DFT results

When V3W3Al2 (space group R32) is calculated with r2SCAN, the unscreened plasma frequency is 2.46 eV, the rms band velocity at the Fermi level is 2.06 ×10⁵ m/s, the figure of merit ρ_0λ is 18.2 ×10⁻¹⁶ Ω m², the lowest free-carrier plasma energy is 2.43 eV, the maximum plasma energy ħω_p is 2.51 eV and the resistivity–mean free path product along the best axis is 17.0 ×10⁻¹⁶ Ω m².

We ran MACE-MPA-0 (machine-learned potential) on Hf2TiSe6 (space group C2/m) (remark: doubtful: it includes the strain energy of another functional's geometry) and found that its formation energy is -1.26 eV/atom.

We ran r2SCAN on As in place of Si at the interface of CoSi2(110) on Si(110) (1.59×10¹⁴ per cm²) (remark: an idealized interface; this method failed its lab check) and found that its ΔΦ_Bn (doped − undoped) is -0.15 eV.

When the (1 0 0) Rb2PdH4 surface (space group P42/mnm) (H termination above Rb2PdH2) is calculated with r2SCAN, the calculated surface gap is 2.99 eV.

When Sc3Ru2Pt (space group P-3m1) is calculated with r2SCAN, the stiffness matrix element C11 is 249 GPa, the stiffness matrix element C12 is 107 GPa, the stiffness matrix element C13 is 113 GPa, the stiffness matrix element C33 is 245 GPa, the stiffness matrix element C44 is 79.6 GPa and the stiffness matrix element C14 is 10.1 GPa.

When zinc pyroarsenate (Zn2As2O7) (space group C2/c) is calculated with HSE06, the volume per atom is 12.7 A^3/atom.

When La8NiSn2 (space group C2/m) is calculated with r2SCAN, the lanthanum 5d occupation number per atom is 2.3, the normalized first moment of the occupied La 5d projected density of states about E_F is -1.43 eV, the lanthanum 4f occupation number per atom is 0.2, the normalized first moment of the occupied La 4f projected density of states about E_F is -1.12 eV, the nickel 3d occupation number per atom is 8.8 and the normalized first moment of the occupied Ni 3d projected density of states about E_F is -2.24 eV.

When a dilute As impurity in Y5Pd2In4 (space group Pbam) is calculated with r2SCAN (remark: it replaces In), the E_sol at the solubility limit is 1.41 eV and the volume change of the host lattice is -7.0 Å³ per solute atom.